Computed values

r²SCAN predicts that SrPb2Ir3O11 in Pn-3 has a unit cell volume of 872.4 Å³ and a number of atoms in the cell of 68.